Simulation summary

Al4 Fe1 Ru3 (I4/mmm) by r2SCAN => electric field gradient Vzz at Fe 5.00 ×10²¹ V/m², Fe quadrupolar asymmetry parameter ηQ 0.11, electric field gradient Vzz at Al 0.25 ×10²¹ V/m², Al quadrupolar asymmetry parameter ηQ 0.65, absolute value of the nuclear quadrupole coupling constant of aluminum 0.893 MHz, position of the highest-frequency peak in the aluminum NQR spectrum 0.250 MHz
B3 C3 Mn23 (R3m) by r2SCAN => electric field gradient Vzz at B 0.55 ×10²¹ V/m², B quadrupolar asymmetry parameter ηQ 0.18, absolute value of the nuclear quadrupole coupling constant of boron 0.540 MHz, position of the highest-frequency peak in the boron NQR spectrum 0.271 MHz, electric field gradient Vzz at C 0.70 ×10²¹ V/m², C quadrupolar asymmetry parameter ηQ 0.24
Ca2MnGe2 (C2/m) by r2SCAN => electric field gradient Vzz at Mn -1.25 ×10²¹ V/m², Mn quadrupolar asymmetry parameter ηQ 0.59, absolute value of the nuclear quadrupole coupling constant of manganese 9.96 MHz, position of the highest-frequency peak in the manganese NQR spectrum 2.82 MHz
CdMnGa4S8 (P-4) by r2SCAN => electric field gradient Vzz at Cd 3.34 ×10²¹ V/m², Cd quadrupolar asymmetry parameter ηQ 0.00, electric field gradient Vzz at Mn 2.53 ×10²¹ V/m², Mn quadrupolar asymmetry parameter ηQ 0.00, absolute value of the nuclear quadrupole coupling constant of manganese 20.2 MHz, position of the highest-frequency peak in the manganese NQR spectrum 6.05 MHz
CsInF4·2H2O (C2/c) by r2SCAN => electric field gradient Vzz at Cs 4.69 ×10²¹ V/m², Cs quadrupolar asymmetry parameter ηQ 0.46, absolute value of the nuclear quadrupole coupling constant of cesium 0.389 MHz, position of the highest-frequency peak in the cesium NQR spectrum 0.082 MHz, electric field gradient Vzz at In 2.74 ×10²¹ V/m², In quadrupolar asymmetry parameter ηQ 0.47
Sr5Au4Sn (P4/mmm) by r2SCAN => electric field gradient Vzz at Sn -20.5 ×10²¹ V/m², Sn quadrupolar asymmetry parameter ηQ 0.00
Cr1 Pd1 Pt4 (Pmmm) by r2SCAN => electric field gradient Vzz at Cr -0.58 ×10²¹ V/m², absolute value of the nuclear quadrupole coupling constant of chromium 2.10 MHz, position of the highest-frequency peak in the chromium NQR spectrum 1.13 MHz, electric field gradient Vzz at Pd -1.98 ×10²¹ V/m², Pd quadrupolar asymmetry parameter ηQ 0.79
Y8Bi3SbTe4 (R-3m) by r²SCAN+rVV10 => electric field gradient Vzz at Bi 3.31 ×10²¹ V/m², Bi quadrupolar asymmetry parameter ηQ 0.06, absolute value of the nuclear quadrupole coupling constant of bismuth 33.8 MHz, position of the highest-frequency peak in the bismuth NQR spectrum 5.63 MHz, electric field gradient Vzz at Sb 1.63 ×10²¹ V/m², Sb quadrupolar asymmetry parameter ηQ 0.00
Ge1 Pt8 Zn2 (C2/m) by r2SCAN => electric field gradient Vzz at Zn -3.07 ×10²¹ V/m², Zn quadrupolar asymmetry parameter ηQ 0.28, absolute value of the nuclear quadrupole coupling constant of zinc 9.06 MHz, position of the highest-frequency peak in the zinc NQR spectrum 2.68 MHz, electric field gradient Vzz at Ge -8.35 ×10²¹ V/m², Ge quadrupolar asymmetry parameter ηQ 0.29
Cr2 Ge1 Mn1 N1 (I4/mcm) by r2SCAN => electric field gradient Vzz at Cr -2.85 ×10²¹ V/m², Cr quadrupolar asymmetry parameter ηQ 0.43, absolute value of the nuclear quadrupole coupling constant of chromium 10.3 MHz, position of the highest-frequency peak in the chromium NQR spectrum 5.33 MHz, electric field gradient Vzz at Mn -4.74 ×10²¹ V/m², Mn quadrupolar asymmetry parameter ηQ 0.00
P1 Sc1 Se3 (R-3) by r²SCAN+rVV10 => electric field gradient Vzz at Se 43.0 ×10²¹ V/m², Se quadrupolar asymmetry parameter ηQ 0.06
Ag1 Br1 Ga1 I3 (P1) by r²SCAN+rVV10 => electric field gradient Vzz at Ag 1.80 ×10²¹ V/m², Ag quadrupolar asymmetry parameter ηQ 0.94, electric field gradient Vzz at Ga 0.69 ×10²¹ V/m², Ga quadrupolar asymmetry parameter ηQ 0.08, absolute value of the nuclear quadrupole coupling constant of gallium 2.87 MHz, position of the highest-frequency peak in the gallium NQR spectrum 1.44 MHz
Cs1 Ga1 H4 (Pnma) by r2SCAN => electric field gradient Vzz at Cs -2.01 ×10²¹ V/m², Cs quadrupolar asymmetry parameter ηQ 0.03, absolute value of the nuclear quadrupole coupling constant of cesium 0.167 MHz, position of the highest-frequency peak in the cesium NQR spectrum 0.036 MHz, electric field gradient Vzz at Ga -1.54 ×10²¹ V/m², Ga quadrupolar asymmetry parameter ηQ 0.28
Cu1 In2 Li1 Se4 (I-4) by r²SCAN+rVV10 => electric field gradient Vzz at Li 0.00 ×10²¹ V/m², electric field gradient Vzz at Cu 0.58 ×10²¹ V/m², Cu quadrupolar asymmetry parameter ηQ 0.00, absolute value of the nuclear quadrupole coupling constant of copper 3.07 MHz, position of the highest-frequency peak in the copper NQR spectrum 1.53 MHz, electric field gradient Vzz at Se -20.8 ×10²¹ V/m²
Ag3 In1 (I4/mmm) by r2SCAN => electric field gradient Vzz at In -0.45 ×10²¹ V/m², In quadrupolar asymmetry parameter ηQ 0.00, absolute value of the nuclear quadrupole coupling constant of indium 8.40 MHz, position of the highest-frequency peak in the indium NQR spectrum 1.40 MHz
Ba3 Bi2 O9 Sc1 (P-3m1) by r2SCAN => electric field gradient Vzz at Bi -3.63 ×10²¹ V/m², Bi quadrupolar asymmetry parameter ηQ 0.00, absolute value of the nuclear quadrupole coupling constant of bismuth 37.1 MHz, position of the highest-frequency peak in the bismuth NQR spectrum 6.18 MHz, electric field gradient Vzz at Sc -0.54 ×10²¹ V/m², Sc quadrupolar asymmetry parameter ηQ 0.00
Ba1 Ir1 O6 Sb1 (P312) by r2SCAN => electric field gradient Vzz at Ba -9.01 ×10²¹ V/m², Ba quadrupolar asymmetry parameter ηQ 0.00, absolute value of the nuclear quadrupole coupling constant of barium 51.4 MHz, position of the highest-frequency peak in the barium NQR spectrum 25.7 MHz, electric field gradient Vzz at Sb 5.87 ×10²¹ V/m², Sb quadrupolar asymmetry parameter ηQ 0.00
Ag2 Sn1 Sr2 (C2/c) by r2SCAN => electric field gradient Vzz at Sr 2.41 ×10²¹ V/m², Sr quadrupolar asymmetry parameter ηQ 0.53, absolute value of the nuclear quadrupole coupling constant of strontium 17.7 MHz, position of the highest-frequency peak in the strontium NQR spectrum 2.89 MHz, electric field gradient Vzz at Ag 16.8 ×10²¹ V/m², Ag quadrupolar asymmetry parameter ηQ 0.15
Al6 Ga2 Sc1 (C2/m) by r2SCAN => electric field gradient Vzz at Sc -1.35 ×10²¹ V/m², Sc quadrupolar asymmetry parameter ηQ 0.06, absolute value of the nuclear quadrupole coupling constant of scandium 7.20 MHz, position of the highest-frequency peak in the scandium NQR spectrum 1.54 MHz, electric field gradient Vzz at Ga 5.45 ×10²¹ V/m², Ga quadrupolar asymmetry parameter ηQ 0.09
Ba1 H1 S2 Sc1 (P4/mmm) by r2SCAN => electric field gradient Vzz at S -1.52 ×10²¹ V/m², S quadrupolar asymmetry parameter ηQ 0.50, absolute value of the nuclear quadrupole coupling constant of sulfur 2.55 MHz, position of the highest-frequency peak in the sulfur NQR spectrum 1.33 MHz
Ti5Fe4Ni (P4/mmm) by r2SCAN => electric field gradient Vzz at Ni -0.61 ×10²¹ V/m², Ni quadrupolar asymmetry parameter ηQ 0.00, absolute value of the nuclear quadrupole coupling constant of nickel 2.39 MHz, position of the highest-frequency peak in the nickel NQR spectrum 1.19 MHz
Ir1 Ni2 Rh1 (Pmm2) by r2SCAN => electric field gradient Vzz at Rh 0.95 ×10²¹ V/m²
Am1 Cu1 O1 Se1 (P4/nmm) by r2SCAN => electric field gradient Vzz at Cu 0.31 ×10²¹ V/m², Cu quadrupolar asymmetry parameter ηQ 0.00, absolute value of the nuclear quadrupole coupling constant of copper 1.64 MHz, position of the highest-frequency peak in the copper NQR spectrum 0.819 MHz, electric field gradient Vzz at O -0.46 ×10²¹ V/m², O quadrupolar asymmetry parameter ηQ 0.00
Ni2 Y3 Zn9 (Immm) by r2SCAN => electric field gradient Vzz at Ni -2.19 ×10²¹ V/m², Ni quadrupolar asymmetry parameter ηQ 0.86, absolute value of the nuclear quadrupole coupling constant of nickel 8.56 MHz, position of the highest-frequency peak in the nickel NQR spectrum 4.79 MHz
L-Mg2NF by r2SCAN => electric field gradient Vzz at Mg -3.45 ×10²¹ V/m², Mg quadrupolar asymmetry parameter ηQ 0.65, absolute value of the nuclear quadrupole coupling constant of magnesium 16.6 MHz, position of the highest-frequency peak in the magnesium NQR spectrum 4.65 MHz, electric field gradient Vzz at N -0.023 ×10²¹ V/m², N quadrupolar asymmetry parameter ηQ 0.00
Ge1 Ti1 Y1 (I4/mmm) by r2SCAN => electric field gradient Vzz at Y -1.52 ×10²¹ V/m², Y quadrupolar asymmetry parameter ηQ 0.00, electric field gradient Vzz at Ti -0.30 ×10²¹ V/m², Ti quadrupolar asymmetry parameter ηQ 0.08, absolute value of the nuclear quadrupole coupling constant of titanium 1.81 MHz, position of the highest-frequency peak in the titanium NQR spectrum 0.387 MHz
Cu1 O1 Sb1 Se1 (Aem2) by r2SCAN => electric field gradient Vzz at Se 13.5 ×10²¹ V/m², Se quadrupolar asymmetry parameter ηQ 0.38
C14H11N3O2S (P-1) by r²SCAN+rVV10 => electric field gradient Vzz at S -21.4 ×10²¹ V/m², S quadrupolar asymmetry parameter ηQ 0.70, absolute value of the nuclear quadrupole coupling constant of sulfur 35.9 MHz, position of the highest-frequency peak in the sulfur NQR spectrum 19.4 MHz
Al1 Au2 Ni1 (P4mm) by r2SCAN => electric field gradient Vzz at Ni -0.60 ×10²¹ V/m², Ni quadrupolar asymmetry parameter ηQ 0.00, absolute value of the nuclear quadrupole coupling constant of nickel 2.35 MHz, position of the highest-frequency peak in the nickel NQR spectrum 1.18 MHz, electric field gradient Vzz at Al 0.83 ×10²¹ V/m², Al quadrupolar asymmetry parameter ηQ 0.00
C6H2PO2F5 (P21) by r²SCAN+rVV10 => electric field gradient Vzz at P -3.84 ×10²¹ V/m², P quadrupolar asymmetry parameter ηQ 0.94
As1 Ir1 O1 Y1 (P4/nmm) by r2SCAN => electric field gradient Vzz at O 0.66 ×10²¹ V/m², O quadrupolar asymmetry parameter ηQ 0.00, absolute value of the nuclear quadrupole coupling constant of oxygen 0.408 MHz, position of the highest-frequency peak in the oxygen NQR spectrum 0.123 MHz
Mn3AsN (I4/mcm) by r2SCAN => electric field gradient Vzz at As 1.94 ×10²¹ V/m², As quadrupolar asymmetry parameter ηQ 0.73, absolute value of the nuclear quadrupole coupling constant of arsenic 14.6 MHz, position of the highest-frequency peak in the arsenic NQR spectrum 7.92 MHz, electric field gradient Vzz at N 0.63 ×10²¹ V/m², N quadrupolar asymmetry parameter ηQ 0.46